DFT results

1. La3Bi (Pm-3m): r²SCAN+rVV10 cell volume per atom 31.9 A^3/atom
2. Cs2HfF6 (P-3m1), on the lattice of Fr2HfF6: r²SCAN frequency of the lowest Γ-point optical mode (negative values denote imaginary frequencies) 46.10 cm^-1, average electronic part of the relative permittivity 2.162, polarization-averaged long-wavelength refractive index 1.470, optical birefringence (extraordinary minus ordinary) -0.023
3. ZrNiAl5 (P4/mmm, tetragonal): r²SCAN unscreened Drude plasma energy 4.83 eV, lowest bare plasma energy over all polarisations 3.25 eV, position of the lowest plasmon resonance 16.44 eV, solar absorptance α_s (opaque) 44 %, light transmittance τ_v of a 10 nm layer 23 %, width of the energy range where the principal components of Re ε differ in sign 0.00 eV
4. AgAuSb (F-43m, cubic): r²SCAN imaginary dielectric function ε_2 (interband only) at 3 eV 20, imaginary dielectric function ε_2 (interband only) at 5 eV 5.4
5. non-crystalline Si21.5B11.7Al3.3O59.7N3.8: r²SCAN+rVV10 (remark: a learned potential made the glass) isochoric specific heat capacity from harmonic phonons at 100 K 0.279 kJ/(kg K), isochoric specific heat capacity from harmonic phonons at 150 K 0.433 kJ/(kg K), isochoric specific heat capacity from harmonic phonons at 200 K 0.565 kJ/(kg K), isochoric specific heat capacity from harmonic phonons at 250 K 0.679 kJ/(kg K), isochoric specific heat capacity from harmonic phonons at 300 K 0.776 kJ/(kg K), isochoric specific heat capacity from harmonic phonons at 400 K 0.929 kJ/(kg K)
6. Ca2Fe2Co3C4 (Fmmm, orthorhombic): r²SCAN unscreened Drude plasma energy 2.01 eV, lowest bare plasma energy over all polarisations 1.77 eV, position of the lowest plasmon resonance 12.14 eV, solar absorptance α_s (opaque) 50 %, light transmittance τ_v of a 10 nm layer 25 %, width of the energy range where the principal components of Re ε differ in sign 0.00 eV
7. LuZnGaO4(001) surface (P2/m, monoclinic): r²SCAN valence band maximum below the vacuum level 6.66 eV
8. Nb2GaC MAX phase(10-11) surface (P63/mmc, hexagonal), terminated by a half layer of C over Ga: r²SCAN directionally averaged tensile surface stress 1.2 N/m